GGA-PBEsol run on FeCo2Ge (P4/mmm), +0.8% biaxial strain in the (001) plane finished: M_orb for the most magnetic atomic species = 0.069 μ_B, E(ε) − E(0) = 0.311 meV/atom, average in-plane stress (tensile positive) = 1.180 GPa
LDA run on FeCo₂Ni₉ (P4/mmm) finished: M_orb for the most magnetic atomic species = 0.058 μ_B, Hill-averaged Poisson ratio = 0.302, longitudinal sound velocity vl (polycrystalline) = 6.519 km s⁻¹, speed of sound (shear waves, polycrystal) = 3.474 km s⁻¹, Debye temperature from elastic constants = 534.5 K
GGA-PBEsol run on L21 MnCo₂Ge, (001) biaxial strain, ε = +1.5% finished: M_orb for the most magnetic atomic species = 0.015 μ_B, E(ε) − E(0) = 4.176 meV/atom, average in-plane stress (tensile positive) = 3.974 GPa